{"formula": "Ba1 Ca3 Sr2", "sg": "P4/mmm", "xc": "PET-MAD-S 1.6 (machine-learned potential)", "remark": "doubtful: it relaxed to a cell whose proportions differ from the given one's by over 8%", "heat of formation [eV per atom]": 0.02}
{"formula": "Ca3 Ga4 Pd7", "sg": "C2/m", "xc": "DFT (r2SCAN)", "heat of formation [eV per atom]": -0.78}